Calculated properties

manganese disulphide (Fd-3m, cubic) by PBEsol -> net magnetic moment 2.81 μB per formula unit
Cd1 Mn3 Te4 (P-3m1, trigonal) by PBE (remark: not the ground state) -> total magnetic moment per formula unit 12.67 μB
Li4Fe3NiO8 (R-3m) by PBEsol (remark: doubtful; another spin order may be lower) -> M_tot per f.u. 5.18 μ_B
Cs2HgCdBr6 (P-3m1) by r2SCAN+rVV10 -> magnetic moment 0.00 μB/formula unit
Li1 Lu1 O2 (P2_1/c, monoclinic) by r2SCAN -> net magnetic moment 0.00 μB per formula unit
RbHg2In4 (Cmmm) by r2SCAN+rVV10 -> total spin moment 0.00 μB per formula unit
sodium aluminum dioxide (Pbca, orthorhombic) by r2SCAN -> magnetic moment 0.00 μB per formula unit
Cu5Sn4 (C2/m) by r2SCAN -> total magnetic moment 0.00 μB per formula unit
Mn1 Ni4 (I4/m, tetragonal) by PBEsol -> total spin moment 5.58 μB per formula unit
Ag1 Co1 Cu4 (P4mm, tetragonal) by r2SCAN (remark: another spin order may be lower) -> total magnetic moment per formula unit 1.83 μB
LiCeIrSi2 (P4/nmm) by r2SCAN -> net magnetic moment 0.00 μB per formula unit
DyNiGe2 (Immm) by r2SCAN (remark: 4f moments left out) -> net magnetic moment 0.00 μB per formula unit